We ran r2SCAN meta-GGA on Gd4Zr3O12 [P1] and found that its Pugh's ratio B/G is 2.26, its longitudinal sound velocity is 6.17 km/s, its shear wave velocity is 3.25 km/s, its Debye-averaged speed of sound is 3.64 km/s, its θ_D is 455 K and its κ_L,min is 1.2 W m-1 K-1.